At the r2SCAN level, LiO$_{12}$P$_{4}$Rh (C2/c) shows an electron density of states mass of 2.5 m_e, an effective density of conduction states at 300 K of 9.8e+19 per cm³, a distance to the next conduction band of 0.37 eV, a hole mass of 28 m_e, a hole density of states mass of 22 m_e and an effective density of valence states at 300 K of 2.5e+21 per cm³.
At the r²SCAN+rVV10 level, Br$_{5}$Cs$_{2}$GeLi (Cmc2$_{1}$) shows an electron density of states mass of 2.0 m_e, an effective density of conduction states at 300 K of 7e+19 per cm³, a distance to the next conduction band of 0.00 eV, a hole mass of 2.3 m_e, a hole density of states mass of 3.7 m_e and an effective density of valence states at 300 K of 1.8e+20 per cm³.
According to r²SCAN+rVV10, C$_{16}$H$_{20}$Cl$_{2}$CuN$_{4}$O$_{10}$ (P-1) has an electron density of states mass of 11 m_e, an effective density of conduction states at 300 K of 8.8e+20 per cm³, a distance to the next conduction band of its spin of 1.70 eV, a distance to the conduction bottom of the other spin of 1.69 eV, a hole mass of 40 m_e and a hole density of states mass of 8.2 m_e.
At the r²SCAN+U level, Bi$_{3}$MnO$_{6}$ (Cmc2$_{1}$) shows an electron density of states mass of 3.1 m_e, an effective density of conduction states at 300 K of 1.4e+20 per cm³, a distance to the next conduction band of its spin of 0.42 eV, a distance to the conduction bottom of the other spin of 1.49 eV, a hole mass of 1.6 m_e and a hole density of states mass of 1.7 m_e.
According to r²SCAN+rVV10, Gd2Ag2TeSe3 (Cm) has an electron density of states mass of 0.44 m_e, an effective density of conduction states at 300 K of 7.2e+18 per cm³, a distance to the next conduction band of its spin of 0.32 eV, a hole mass of 0.51 m_e, a hole density of states mass of 0.49 m_e and an effective density of valence states at 300 K of 8.6e+18 per cm³.
According to r2SCAN, ErNa$_{3}$O$_{8}$V$_{2}$ (P2$_{1}$/c) has an electron density of states mass of 2.4 m_e, an effective density of conduction states at 300 K of 9.5e+19 per cm³, a distance to the next conduction band of 0.03 eV, a hole mass of 7.8 m_e, a hole density of states mass of 8.6 m_e and an effective density of valence states at 300 K of 6.3e+20 per cm³.
According to r2SCAN, KNa$_{2}$O$_{9}$P$_{3}$ (P-1) has an electron density of states mass of 0.52 m_e, an effective density of conduction states at 300 K of 9.4e+18 per cm³, a distance to the next conduction band of 1.88 eV, a hole mass of 4.8 m_e, a hole density of states mass of 12 m_e and an effective density of valence states at 300 K of 1e+21 per cm³.
According to r²SCAN+U, LiMn$_{2}$O$_{4}$ (lithium manganate) (C2/m) has an electron density of states mass of 0.59 m_e, an effective density of conduction states at 300 K of 1.1e+19 per cm³, a distance to the next conduction band of its spin of 0.30 eV, a distance to the conduction bottom of the other spin of 0.18 eV, a hole mass of 2.5 m_e and a hole density of states mass of 3.7 m_e.
According to r²SCAN+rVV10, Rb3Mg2NpSe6 (C2/m) has an electron density of states mass of 6.0 m_e, an effective density of conduction states at 300 K of 3.7e+20 per cm³, a distance to the next conduction band of its spin of 0.01 eV, a hole mass of 6.7 m_e, a hole density of states mass of 5.5 m_e and an effective density of valence states at 300 K of 3.2e+20 per cm³.
According to r2SCAN, CoCrSe$_{3}$Tl (P2$_{1}$/m) has an electron density of states mass of 3.5 m_e, an effective density of conduction states at 300 K of 1.6e+20 per cm³, a distance to the next conduction band of its spin of 0.00 eV, a hole mass of 0.80 m_e, a hole density of states mass of 1.6 m_e and an effective density of valence states at 300 K of 4.9e+19 per cm³.
According to r2SCAN, antifluorite lithia has an electron density of states mass of 1.1 m_e, an effective density of conduction states at 300 K of 3e+19 per cm³, a hole mass of 2.2 m_e, a hole density of states mass of 7.1 m_e, an effective density of valence states at 300 K of 4.8e+20 per cm³ and a distance to the next valence band of 0.00 eV.
According to r2SCAN, CsF$_{6}$Ir (R-3) has an electron density of states mass of 47 m_e, an effective density of conduction states at 300 K of 8e+21 per cm³, a distance to the next conduction band of its spin of 0.00 eV, a hole density of states mass of 37 m_e, an effective density of valence states at 300 K of 5.6e+21 per cm³ and a distance to the next valence band of its spin of 0.52 eV.
According to r2SCAN, O$_{8}$P$_{2}$Rb$_{2}$Ti (P-3) has an electron density of states mass of 9.3 m_e, an effective density of conduction states at 300 K of 7.1e+20 per cm³, a distance to the next conduction band of 0.03 eV, a hole mass of 15 m_e, a hole density of states mass of 22 m_e and an effective density of valence states at 300 K of 2.5e+21 per cm³.
At the r2SCAN level, MgH$_{2}$ (magnesium dihydride) (Pbca) shows an electron density of states mass of 0.66 m_e, an effective density of conduction states at 300 K of 1.3e+19 per cm³, a distance to the next conduction band of 0.43 eV, a hole mass of 0.73 m_e, a hole density of states mass of 1.3 m_e and an effective density of valence states at 300 K of 3.6e+19 per cm³.
According to r²SCAN+rVV10, FNbO$_{3}$Tl$_{2}$ (I4mm) has an electron density of states mass of 1.5 m_e, an effective density of conduction states at 300 K of 4.7e+19 per cm³, a distance to the next conduction band of 1.29 eV, a hole mass of 1.0 m_e, a hole density of states mass of 4.0 m_e and an effective density of valence states at 300 K of 2e+20 per cm³.
According to r²SCAN+U, La3Co2ScO9 (P-3m1) has an electron density of states mass of 6.3 m_e, an effective density of conduction states at 300 K of 4e+20 per cm³, a distance to the next conduction band of 0.00 eV, a hole mass of 4.3 m_e, a hole density of states mass of 13 m_e and an effective density of valence states at 300 K of 1.2e+21 per cm³.
At the r²SCAN+rVV10 level, AlGaMgSe$_{4}$ (I-4) shows an electron density of states mass of 0.25 m_e, an effective density of conduction states at 300 K of 3.2e+18 per cm³, a distance to the next conduction band of 0.54 eV, a hole mass of 1.6 m_e, a hole density of states mass of 8.3 m_e and an effective density of valence states at 300 K of 6e+20 per cm³.
At the r²SCAN+rVV10 level, CsTlHgCl4 (P21/m) shows an electron density of states mass of 2.6 m_e, an effective density of conduction states at 300 K of 1e+20 per cm³, a distance to the next conduction band of 0.22 eV, a hole mass of 2.5 m_e, a hole density of states mass of 4.2 m_e and an effective density of valence states at 300 K of 2.2e+20 per cm³.
At the r2SCAN level, ScIn3S6 (R3) shows an electron density of states mass of 0.60 m_e, an effective density of conduction states at 300 K of 1.2e+19 per cm³, a distance to the next conduction band of 0.97 eV, a hole mass of 1.4 m_e, a hole density of states mass of 3.9 m_e and an effective density of valence states at 300 K of 2e+20 per cm³.
At the r²SCAN+rVV10 level, C$_{11}$H$_{11}$ClFeSi (Cc) shows an electron density of states mass of 10 m_e, an effective density of conduction states at 300 K of 8.3e+20 per cm³, a distance to the next conduction band of 0.00 eV, a hole density of states mass of 33 m_e, an effective density of valence states at 300 K of 4.6e+21 per cm³ and a distance to the next valence band of 0.00 eV.
At the r²SCAN+U level, CrF$_{6}$Sr (R-3) shows an electron density of states mass of 4.7 m_e, an effective density of conduction states at 300 K of 2.5e+20 per cm³, a distance to the next conduction band of its spin of 2.87 eV, a distance to the conduction bottom of the other spin of 1.53 eV, a hole mass of 12 m_e and a hole density of states mass of 12 m_e.
According to r2SCAN, Sr2GeO4 (Pna21) has an electron density of states mass of 0.42 m_e, an effective density of conduction states at 300 K of 6.8e+18 per cm³, a distance to the next conduction band of 0.70 eV, a hole mass of 8.3 m_e, a hole density of states mass of 12 m_e and an effective density of valence states at 300 K of 1.1e+21 per cm³.
At the r²SCAN+rVV10 level, B$_{2}$F$_{4}$ (tetrafluorodiborane) (P2$_{1}$/c) shows an electron density of states mass of 2.3 m_e, an effective density of conduction states at 300 K of 8.9e+19 per cm³, a distance to the next conduction band of 0.84 eV, a hole mass of 3.7 m_e, a hole density of states mass of 10 m_e and an effective density of valence states at 300 K of 7.9e+20 per cm³.
According to r2SCAN, BiGaHf$_{2}$Ni$_{2}$ (I-42d) has an electron density of states mass of 0.83 m_e, an effective density of conduction states at 300 K of 1.9e+19 per cm³, a distance to the next conduction band of 0.00 eV, a hole mass of 0.76 m_e, a hole density of states mass of 2.4 m_e and an effective density of valence states at 300 K of 9.4e+19 per cm³.